DFT results

Compound; Symmetry; System; Functional; Remark; ω_max(Γ) [cm^-1]
Rh2Al3; P-3m1; on the lattice of Pt2Al3; r2SCAN; without LO-TO splitting; 322